DFT results

Nb4CN3 (P-6m2) was studied in r²SCAN, where its cell volume V equals 88.49 Å³ and its number of formula units Z equals 1.

Within SCAN, B2 MgAg is found to have a cell volume V (2 atoms) of 34.94 Å³.

Zn4AsTeSeI (I-4) was studied in SCAN, where its cell volume V equals 415.8 Å³ and its number of formula units Z equals 2.

La3CuON2 (P4/mmm) was studied in r²SCAN, where its cell volume V equals 120.9 Å³, its number of atoms in the cell equals 7 and its volume per atom equals 17.27 Å³.

Within SG4, ZrWVN2 (Cc) is found to have a cell volume V of 230.9 Å³ and a number of atoms in the cell of 20.

Within OFR2, Si2GeSn (Fmm2) is found to have a cell volume V of 402.7 Å³ and a number of formula units Z of 4.

Within EAM (force field), Au5Cu (P-3m1) is found to have a cell volume V of 97.42 Å³, a number of formula units Z of 1 and a volume per atom of 16.24 Å³.

Hf2VPt (P4/mmm) was studied in HSE, where its cell volume V (Z = 1) equals 70.86 Å³ and its volume per atom equals 17.72 Å³.

Within GGA-PBE, Co3Cl (I4/mmm) is found to have a cell volume V of 260.0 Å³ and a number of atoms in the cell of 16.

Within PET-MAD-S 1.6 (machine-learned potential), In3Ga3Sb5As (Cm) is found to have a cell volume V (Z = 2) of 739.4 Å³.

YPt2Al (Fm-3m) was studied in r²SCAN, where its cell volume V (16 atoms) equals 286.4 Å³.

PbSrSn2O6 (P4mm) was studied in GGA-PBE, where its cell volume V (10 atoms) equals 140.8 Å³.